Simulation summary

NaCaSbTe3 (Imm2) was studied in r2SCAN+rVV10, where its net magnetic moment per f.u. equals 0.00 μB.